First-principles data

crystal, space group, functional, result
BeCdGe₂P₄, I-4, DFT-r2SCAN, "hole effective mass in the ab plane 0.37 mₑ; m*_h,∥c 0.42 mₑ"
Cl₆CsMgPb, P312, r2SCAN+rVV10, hole effective mass in the ab plane 20 mₑ
F₆Fr₂NaNi, I4/mmm, r2SCAN+U, "hole effective mass in the ab plane 16 mₑ; m*_h,∥c 7.1 mₑ"
La2BiCuSe5, Cmc21, r2SCAN+rVV10, "m_h* along a 0.49 mₑ; m*_h,∥c 1.1 mₑ; m*_h,b 21 mₑ"
Mg₂NbPt₃Sb₃, Cc, DFT-r2SCAN, "m_h* (5° from c) 0.32 mₑ; m*_h,b 0.76 mₑ; effective hole mass along a direction tilted 5° from the normal to the b–c plane 1.4 mₑ"
Sr2CuF6, I4/mmm, DFT-r2SCAN, hole effective mass in the ab plane 1.1 mₑ
MoSe₁₀V₄, R3m, r2SCAN+rVV10, hole effective mass in the ab plane 1.2 mₑ
GdLiTe₂, R-3m, r2SCAN+rVV10, "hole effective mass in the ab plane 1.5 mₑ; m*_h,∥c 0.29 mₑ"
MnO₄Sn, Cmmm, r2SCAN+U, "m*_h,b 1.6 mₑ; m*_h,∥c 1.9 mₑ; m_h* along a 1.9 mₑ"
Ca₅MnN₅, Pbcm, DFT-r2SCAN, "m_h* along a 4.9 mₑ; m*_h,∥c 7.7 mₑ"
Cs₂O₆P₂Sr, R-3m, DFT-r2SCAN, "hole effective mass in the ab plane 2.7 mₑ; m*_h,∥c 1.1 mₑ"
zirconium oxide, Pnma, DFT-r2SCAN, "m*_h,∥c 2.0 mₑ; m*_h,b 2.0 mₑ; m_h* along a 14 mₑ"